Computed values

Within derived from HSE06, and from the study of self-trapping (r2SCAN, with the carrier's self-interaction removed), with any spin-orbit correction, Rb₂Hf₂O₅ in C2/m is found to have a calculated band gap, with any spin-orbit shift, less the depth of the self-trapped hole's level of 3.25 eV.